Computed values

crystal; symmetry; case; functional; result; measured
film of C(110) (Fd-3m) on CoSb3(110) (Im-3), fit 2; -; -; r2SCAN+rVV10 with HSE06 band edges; "valence band offset ΔE_v (positive if lower in CoSb3) -1.25 eV; conduction band offset ΔE_c (positive if lower in CoSb3) 3.26 eV"; -
cubic Ag3VTe4; P-43m, no. 215; -; HISS; computed smallest direct gap 1.557 eV; -
tetragonal Ti8FeRh3; P4/mmm, no. 123; -; r2SCAN; "interband contribution to ε_2 at 3 eV 16; interband contribution to ε_2 at 5 eV 11"; -
B2 plutonium monoselenide; -; -; SevenNet-0 (machine-learned potential); K_0 96 GPa; PuSe (Fm-3m): bulk modulus 98 GPa
orthorhombic ZrMnAl; Imma, no. 74; -; r2SCAN; "number of electrons in occupied 4d states per Zr atom 3.1; E_F-referenced center of mass of the occupied Zr 4d partial DOS -1.71 eV; number of electrons in occupied 3d states per Mn atom 5.6; E_F-referenced center of mass of the occupied Mn 3d partial DOS -2.66 eV; number of electrons in occupied 3p states per Al atom 2.6; E_F-referenced center of mass of the occupied Al 3p partial DOS -2.89 eV"; -
monoclinic NaBiSe2; C2/c, no. 15; (22-1) facet; r2SCAN+rVV10; E_surf 0.37 J/m^2; -
hexagonal TmZn5; P63/mmc, no. 194; -; r2SCAN; atomic volume 16.3 Å^3/atom; -
Ca2Ag3Sn2; C2/m; -; r2SCAN; N(E_F) 0.25 per eV per atom; -
rhombohedral CPN3; R32, no. 155; -; r2SCAN+rVV10; "crystallographic density D_x 2.81 g/cc; energy above the lowest-energy combination of other phases 259 meV atom⁻¹; E_coh 5.13 eV atom⁻¹"; -
NbAs(001) (I41md)/PtSi(011) (Pnma) junction; -; -; r2SCAN+rVV10; shortest distance across the interface 2.59 angstrom; -
tetragonal copper magnesium tin sulfide; I-42m, no. 121; -; r2SCAN; "elastic shear modulus 26.5 GPa; Young's modulus 70.7 GPa; Poisson's ratio ν 0.33; crystallographic density D_x 4.01 g/cc; B 71.3 GPa; universal anisotropy factor A_U 1.0"; -
TbCo2Si2; I4/mmm; (103) surface, ending in Co over Si; r2SCAN; tensile surface stress τ averaged over in-plane directions -0.2 N/m; -